First-principles data

Formula  Space group  System  Theory  Remark  Result
Ti3VAl2C2  P3m1  -  HSE06  -  min. optical phonon freq. at Γ (imag. as negative) 105.8 cm-1
BaPt5Au7  Imm2  -  r²SCAN  -  calculated VBM–CBM gap 0.00 eV
La₂YNi₂  Cmmm, #65  -  GGA-PBEsol  -  cell volume per atom 23.8 Å³ per atom
NiAg3  P4/nmm  -  EAM (force field)  -  cell volume per atom 15.8 Å³ per atom
glassy W₆₇N₃₃  -  -  r²SCAN  a learned potential made the glass  Kubo-Greenwood resistivity at 300 K 203 μΩ·cm
LiGaCr₄Se₈  F4̄3m, #216  -  r²SCAN  -  ΔEf -0.92 eV per atom
Sr₄Ca₂Bi₅  Ibam, #72  -  r2SCAN+rVV10  -  distance between the nearest strontium and bismuth atoms 3.21 angstrom; distance between the nearest calcium and bismuth atoms 3.23 angstrom
a-Ta₄₀W₄₀Si₂₀  -  -  r²SCAN  a learned potential made the glass; this method failed its lab check  thermal conductivity (electron + phonon) at 100 K 1.75 W/m-K; thermal conductivity (electron + phonon) at 150 K 2.47 W/m-K; thermal conductivity (electron + phonon) at 200 K 3.17 W/m-K; thermal conductivity (electron + phonon) at 250 K 3.85 W/m-K; thermal conductivity (electron + phonon) at 400 K 5.93 W/m-K; thermal conductivity (electron + phonon) at 500 K 7.35 W/m-K
NaLi₂VSe₄  I4̄2m, #121  -  r2SCAN+rVV10 shifted to the HSE06 gap  -  calculated absorption threshold measured from the band-gap energy 0.28 eV; direct absorption edge (α = 10 μm⁻¹) 2.27 eV; α_dir(589 nm) 0.00 per μm; ideal solar conversion efficiency of a 0.5 micron thick PV cell without phonon-assisted absorption 16.1 %
TiV₂O₇  Pa3̄, #205  -  r²SCAN  -  shear modulus μ 39 GPa; Young's modulus 97 GPa
LiAgInF₆  P4₂nm, #102  -  r²SCAN  -  average silver spin moment with its induced spin polarisation included 1 μB
C₁₂H₉ClN₄O₆  P2₁, #4  -  r2SCAN+rVV10  -  effective mass of holes in the a direction 8.9 m₀; hole effective mass along b 19 m₀
LiCu₂F₆  P4₂/mnm, #136  -  r²SCAN  -  Cu 3d electron count per atom (filled states) 8.9; normalized first moment of the occupied Cu 3d projected density of states about the VBM -3.38 eV; F 2p electron count per atom (filled states) 5.7; normalized first moment of the occupied F 2p projected density of states about the VBM -3.90 eV
Sb₂SeTe₂  P2₁/m, #11  2D form, number of layers: 3  PET-MAD-S 1.6+D3(BJ) (machine-learned potential)  -  cleavage energy 0.32 J/m2
Rh2TeO6  P42/mnm  electrons  HSE06+SOC  -  Seebeck coefficient (1e+18 cm⁻³ doping, 900 K) -712 μV K⁻¹; Seebeck coefficient (1e+19 cm⁻³ doping, 900 K) -516 μV K⁻¹; Seebeck coefficient (1e+20 cm⁻³ doping, 900 K) -318 μV K⁻¹; Seebeck coefficient (1e+21 cm⁻³ doping, 900 K) -131 μV K⁻¹
MgCdO2  R-3m  N on O's site  r2SCAN with HSE06 band edges  -  acceptor level (-/0) above Ev 1.79 eV; acceptor level (-/0) below Ec 1.14 eV
Cr₂RuIr₅  Amm2, #38  -  r²SCAN  -  density of electronic states at εF 0.73 per eV per atom
FePdS₂  P6̄m2, #187  -  PBEsol+DMFT  -  largest screened d-shell local moment in the paramagnetic phase 0.625 μB; largest instantaneous d-shell magnetic moment 1.788 μB; QP mass enhancement 1.578
TiCl2F  Immm  -  r2SCAN+U+rVV10  -  in-plane effective electron mass m*e,∥ 1.5 m₀; me* (DOS) 4.8 m₀; CB effective density of states at 300 K 2.6e+20 per cm³; energy difference from the first conduction band to the next with the same spin 0.17 eV; hole effective mass 3.5 m₀; mh* (∥ layers) 2.6 m₀
Tutton salt Rb₂Mn(SO₄)₂·6H₂O  -  -  r2SCAN+U  -  Rb 4p electron count per atom (filled states) 6.0; normalized first moment of the occupied Rb 4p projected density of states about the VBM -9.67 eV; Mn 3d electron count per atom (filled states) 5.2; normalized first moment of the occupied Mn 3d projected density of states about the VBM -1.93 eV; H 1s electron count per atom (filled states) 0.4; normalized first moment of the occupied H 1s projected density of states about the VBM -8.26 eV
Ni₂Pt₆B  Fm3̄m, #225  -  r²SCAN  -  ΔEf -0.08 eV per atom
TlCo₂SnCl₈  R3̄, #148  -  r2SCAN+U+rVV10  -  energy above hull (E_hull) 130 meV per atom; mass density 3.93 g/cm^3; E_form (SOC) -0.987 eV per atom
MgZnSe2  Pmn21  Zn vacancy  HSE06  further charges may be stable  transition level (0/2+) above Ev 0.71 eV; transition level (0/2+) below Ec 2.27 eV; acceptor level (-/0) above Ev 0.84 eV; acceptor level (-/0) below Ec 2.14 eV; double acceptor level (2-/-) above Ev 1.18 eV; double acceptor level (2-/-) below Ec 1.80 eV
Rb₄AlGa₃Si₂Ge₂  Imm2, #44  +0.8% strain applied along the [001] axis  r²SCAN  -  longest Rb–neighbour distance in the first coordination sphere 4.275 angstrom; mean transverse normal strain -0.126 %